YMnIr (space group Imma)
functional: r²SCAN
distance to the convex hull: 0.0 meV atom⁻¹
cohesive energy per atom: 5.50 eV/atom
DOS at the Fermi level: 0.63 per eV per atom
band-structure Sommerfeld coefficient γ_band: 4.44 mJ/(mol K²)
calculated density: 10.36 g/cm^3
SOC-corrected formation energy: -0.672 eV/atom

IrVTe4 (space group Cm)
functional: r2SCAN+rVV10
distance to the convex hull: 64 meV atom⁻¹
cohesive energy per atom: 4.14 eV/atom
DOS at the Fermi level: 0.49 per eV per atom
band-structure Sommerfeld coefficient γ_band: 6.90 mJ/(mol K²)
calculated density: 8.26 g/cm^3
SOC-corrected formation energy: -0.372 eV/atom

V3InSb5 (space group P6/mmm)
functional: r2SCAN+rVV10
distance to the convex hull: 153 meV atom⁻¹
cohesive energy per atom: 3.58 eV/atom
DOS at the Fermi level: 0.53 per eV per atom
band-structure Sommerfeld coefficient γ_band: 11.25 mJ/(mol K²)
calculated density: 6.68 g/cm^3
SOC-corrected formation energy: -0.090 eV/atom

NiSb2 (space group Pnnm)
functional: PET-OMAD-S (machine-learned potential)
lowest zone-center optical phonon frequency (negative if imaginary): 83.70 1/cm
isotropically averaged linear thermal expansion coefficient (TEC) at 300 K: 14.37 10⁻⁶/K
Grüneisen γ(300 K): 2.053
C_P(T = 300 K): 73.35 J/(mol K)
entropy at 298.15 K: 110.82 J/(mol K)

Si(NH3)2F4·2NH3 (space group Cmce)
functional: r2SCAN+rVV10
lattice vibrational entropy at 50 K: 27 J/(mol K)
lattice vibrational entropy at 100 K: 78 J/(mol K)
lattice vibrational entropy at 200 K: 178 J/(mol K)
lattice vibrational entropy at 298 K: 265 J/(mol K)
lattice vibrational entropy at 600 K: 466 J/(mol K)
lattice vibrational entropy at 1000 K: 653 J/(mol K)

Ba2MnTaO6 (space group I4/mmm)
functional: r2SCAN+U
molar heat capacity at constant volume at 50 K: 39 J/(mol K)
molar heat capacity at constant volume at 100 K: 97 J/(mol K)
molar heat capacity at constant volume at 200 K: 170 J/(mol K)
molar heat capacity at constant volume at 298 K: 203 J/(mol K)
molar heat capacity at constant volume at 600 K: 235 J/(mol K)
molar heat capacity at constant volume at 1000 K: 244 J/(mol K)

GdZnSn2 (space group P4/nmm)
functional: r²SCAN
distance to the convex hull: 23 meV atom⁻¹
cohesive energy per atom: 3.48 eV/atom
DOS at the Fermi level: 0.36 per eV per atom
band-structure Sommerfeld coefficient γ_band: 3.40 mJ/(mol K²)
calculated density: 8.10 g/cm^3
SOC-corrected formation energy: -0.476 eV/atom

IrNiAg3Ru2 (space group Cm)
functional: PBEsol+DMFT
electronic specific-heat coefficient γ: 38.598 mJ/(mol K²)

Bi2PdO4 (space group P4/ncc)
functional: r²SCAN
lattice vibrational entropy at 50 K: 24.5 J/(mol K)
lattice vibrational entropy at 100 K: 63.0 J/(mol K)
lattice vibrational entropy at 200 K: 130.2 J/(mol K)
lattice vibrational entropy at 298 K: 183.4 J/(mol K)
lattice vibrational entropy at 600 K: 293.3 J/(mol K)
lattice vibrational entropy at 1000 K: 379.4 J/(mol K)

V2AuS4 (space group Imm2), (110) surface, 9.2 Å film
functional: PBEsol+DMFT
electronic specific-heat coefficient γ: 16.198 mJ/(mol K²)

InMo6Te6 (space group C2/m)
functional: r2SCAN+rVV10
distance to the convex hull: 15 meV atom⁻¹
cohesive energy per atom: 4.38 eV/atom
DOS at the Fermi level: 0.39 per eV per atom
band-structure Sommerfeld coefficient γ_band: 11.8 mJ/(mol K²)
calculated density: 6.98 g/cm^3
SOC-corrected formation energy: -0.246 eV/atom

a-Ge0.19Sb0.45S0.36
functional: r2SCAN+rVV10
remark: a learned potential made the glass
vibrational entropy S_vib at 300 K: 4.69 k_B per atom
ZPE: 29.5 meV atom⁻¹

BaEu2Mn2O7 (space group Cmcm)
functional: r2SCAN+U
distance to the convex hull: 0.0 meV atom⁻¹
DOS at the Fermi level: 0.62 per eV per atom
band-structure Sommerfeld coefficient γ_band: 17.5 mJ/(mol K²)
calculated density: 7.23 g/cm^3

CsGd2Ag3Te5 (space group Cmcm)
functional: r2SCAN+rVV10
molar heat capacity at constant volume at 50 K: 164 J/(mol K)
molar heat capacity at constant volume at 100 K: 235 J/(mol K)
molar heat capacity at constant volume at 200 K: 264 J/(mol K)
molar heat capacity at constant volume at 298 K: 270 J/(mol K)
molar heat capacity at constant volume at 600 K: 273 J/(mol K)
molar heat capacity at constant volume at 1000 K: 274 J/(mol K)

Ni2Pd2CuAg (space group P-1)
functional: PBEsol+DMFT
electronic specific-heat coefficient γ: 78.48 mJ/(mol K²)

NiOBr (space group Pmmn)
functional: PBEsol+DMFT
electronic specific-heat coefficient γ: 18.798 mJ/(mol K²)